According to r2SCAN, a (010) slab of scandium bismuth selenide Sc6BiSe3 (P21/m) (film 7.7 angstroms in thickness) has a work function φ of 3.41 eV. According to PBEsol, AlBNAs (R3m) ((11-20)-plane biaxial strain: -3%, cell clamped out of plane) has a theoretical E_gap of 0.00 eV. According to r2SCAN, Mg3PtAg2 (P4/mmm) has an imaginary part of the interband dielectric function at 0.5 eV of 70, an imaginary part of the interband dielectric function at 0.75 eV of 49, an imaginary part of the interband dielectric function at 1 eV of 23, an imaginary part of the interband dielectric function at 1.25 eV of 15, an imaginary part of the interband dielectric function at 1.5 eV of 12 and an imaginary part of the interband dielectric function at 2 eV of 9.2. According to r2SCAN+rVV10, Ca4Se3S (P4/mmm) (absolute temperature 600 K) has a lattice contribution to the thermal conductivity along a within one grain of size 100 nm of 4.6 W/(m·K), a κL along b in a single 100 nm grain of 4.6 W/(m·K) and a lattice thermal conductivity along the c axis within a single 100 nm grain of 3.1 W/(m·K). At the r2SCAN+rVV10 level, the iron hafnium sulfide FeHf4S8 (F-43m) shows a net magnetization of 0.00 μ_B/atom. According to r2SCAN, the calcium platinum silicide Ca2Pt3Si (P63/mmc) has an unscreened plasma frequency of 3.59 eV, an rms band velocity at the Fermi level of 4.20 ×10⁵ m/s, a ρλ of 18.2 ×10⁻¹⁶ Ω m², a smallest intraband plasma frequency of 2.48 eV, a Drude plasma energy (maximum over directions) of 5.14 eV and a best-axis ρλ of 9.04 ×10⁻¹⁶ Ω m². According to r2SCAN, Li3Ti3Mo4Si4N16 (P-3m1) has an atomic volume of 10.0 Å³ per atom. According to r2SCANh+SOC, In3Ga3As2Sb4 (P3m1) has a theoretical E_gap of 0.45 eV.